Calculated properties

r2SCAN predicts that Y3Ga5O12 garnet has a unit cell volume of 1853 Å³ and a number of formula units Z of 8.

r²SCAN+rVV10 gives TiSb2O6 (P3) a unit cell volume of 117.2 Å³ and a number of formula units Z of 1.

PBE+D3 predicts that GaAl2N3 (P3m1) has a unit cell volume of 65.05 Å³ and a number of atoms in the cell of 6.

LDA gives ZnCuS2 (P-4m2) a unit cell volume (Z = 1) of 71.08 Å³.

PBEsol gives Ag5F4Cl (I4/m) a unit cell volume (20 atoms) of 302.1 Å³.

PBEsol gives ZrNiGe2Si2 (C2) a unit cell volume of 185.0 Å³ and a number of formula units Z of 2.

PBEsol gives TaTiRu10 (Pmmm) a unit cell volume (12 atoms) of 166.9 Å³ and a volume per atom of 13.91 Å³.

r²SCAN+SOC gives LuAgSeTe (R-3m) a unit cell volume (hexagonal axes) of 631.8 Å³ and a number of atoms in the cell of 24.

PET-OMat-S (machine-learned potential) gives MoWO5 (Amm2) a unit cell volume of 197.0 Å³, a number of atoms in the cell of 14 and a volume per atom of 14.07 Å³.

r²SCAN+rVV10 predicts that NaV2F6 (C2/m) has a unit cell volume of 225.0 Å³ and a number of formula units Z of 2.

r2SCAN gives Si3P2 (P2_1/m) a unit cell volume (10 atoms) of 212.1 Å³.

PET-OMAD-S (machine-learned potential) predicts that PdPt2Pb7 (Fmm2) has a unit cell volume (Z = 8) of 1983 Å³ and a volume per atom of 24.79 Å³.

r2SCAN predicts that Ba18Sr35SnO54 (P1) has a unit cell volume (108 atoms) of 2000 Å³.

LDA gives TaNbCl6Br2 (C2) a unit cell volume of 447.5 Å³, a number of formula units Z of 2 and a volume per atom of 22.38 Å³.

r2SCAN gives Bi16Sc15NbO48 (P1) a unit cell volume (80 atoms) of 1106 Å³.

r2SCAN gives Ti2NbSn (Ama2) a unit cell volume of 292.2 Å³, a number of formula units Z of 4 and a volume per atom of 18.26 Å³.